DFT results

SrRuO3 (I4/mcm)
functional: LDA
unit-cell volume (20 atoms): 231.4 Å³

AuYH$_{2}$O$_{4}$ (Pm)
functional: PBE
unit-cell volume: 89.08 Å³
number of atoms in the cell: 8
volume per atom: 11.14 Å³

Zn$_{2}$TiHf (P4/mmm)
functional: r2SCAN
unit-cell volume (4 atoms): 66.10 Å³

Ru$_{3}$O$_{8}$ (Pmna)
functional: r2SCAN
unit-cell volume: 231.9 Å³
number of atoms in the cell: 22

PbCa$_{4}$GeO$_{8}$ (Cmmm)
functional: HSE06
unit-cell volume (28 atoms): 370.5 Å³
volume per atom: 13.23 Å³

Mo$_{2}$TiHfN$_{4}$ (P2/m)
functional: PET-MAD-S 1.6 (machine-learned potential)
unit-cell volume: 83.54 Å³
number of atoms in the cell: 8

KSbI$_{4}$ (C2/m)
functional: MACE-MPA-0+D3(BJ) (machine-learned potential)
unit-cell volume (Z = 2): 517.6 Å³

rock-salt ThGe
functional: r2SCAN
unit-cell volume (8 atoms): 226.1 Å³
volume per atom: 28.26 Å³